compound	symmetry	method	result
LiMgAlF6 (lithium magnesium aluminum fluoride)	No. 149	HSE06	cell volume (9 atoms) 87.12 Å³
RbCdInCl6 (rubidium cadmium indium chloride)	No. 149	optPBE-vdW	cell volume (Z = 1) 281.8 Å³
MgCd3O4 (magnesium cadmium oxide)	No. 6	SevenNet-l3i5 (machine-learned potential)	cell volume 126.4 Å³; number of formula units Z 1
Pb3Hg2S3Te2	No. 119	HSE06	cell volume (Z = 2) 714.3 Å³
Ag2CO3	No. 194	PBE	cell volume 171.0 Å³; number of formula units Z 2; volume per atom 14.25 Å³
TlPdF3 (thallium palladium fluoride)	No. 221	SevenNet-0 (machine-learned potential)	cell volume (Z = 1) 82.11 Å³
CuCoS2	R-3m	PBEsol	cell volume (hexagonal axes) 186.3 Å³; number of formula units Z 3
Li2Mg4NiMnO8	C2/m	r²SCAN+rVV10	cell volume (32 atoms) 277.1 Å³; volume per atom 8.660 Å³
LiRu4ZnP4 (lithium ruthenium zinc phosphide)	No. 65	r2SCAN	cell volume 290.2 Å³; number of atoms in the cell 20
SrPbZrHfO6	No. 82	SevenNet-0 (machine-learned potential)	cell volume (Z = 2) 285.3 Å³; volume per atom 14.27 Å³
ScAlO3 (scandium aluminum oxide)	No. 155	PBEsol	cell volume (hexagonal axes, Z = 6) 301.8 Å³
In2Ga3BSb6	No. 25	r2SCAN	cell volume (12 atoms) 346.6 Å³; volume per atom 28.88 Å³
Li7Mn20O40 (lithium manganese oxide)	No. 8	r²SCAN+U	cell volume (134 atoms) 1395 Å³
HfZr3C4	Pm-3m	PET-OMat-S (machine-learned potential)	cell volume 103.4 Å³; number of atoms in the cell 8
Li2NbBiO6	R-3	PBE	cell volume (hexagonal axes, 30 atoms) 347.9 Å³
KAlMo2O8 (potassium aluminum molybdenum oxide)	No. 148	r2SCAN	cell volume (hexagonal axes) 542.9 Å³; number of formula units Z 3